Computed values

| Crystal | Symmetry | Functional | Result |
|---|---|---|---|
| LaCuSb | P-6m2 | r2SCAN | Fermi-level DOS projected onto La 5d orbitals (per eV per La atom) 1.59; Fermi-level DOS projected onto La 4f orbitals (per eV per La atom) 0.075; Fermi-level DOS projected onto Cu 3d orbitals (per eV per Cu atom) 0.11; Fermi-level DOS projected onto Sb 5s orbitals (per eV per Sb atom) 0.007; Fermi-level DOS projected onto Sb 5p orbitals (per eV per Sb atom) 0.092 |
| hexagonal K4MgCdSn2 | #187 | r2SCAN | interband contribution to ε_2 at 3 eV 9.1; interband contribution to ε_2 at 5 eV 2.5 |